[r2SCAN+U] O3-LiCrO2: vibrational entropy (50 K) = 0.8 J/(mol K), vibrational entropy (100 K) = 7.2 J/(mol K), vibrational entropy (200 K) = 31.2 J/(mol K), vibrational entropy (298 K) = 56.4 J/(mol K), vibrational entropy (600 K) = 115.2 J/(mol K), vibrational entropy (1000 K) = 163.2 J/(mol K)